DFT results

When the (100) surface of Ca2V2O7 [P-1] is calculated with r2SCAN meta-GGA, the VBM depth below vacuum is 7.08 eV.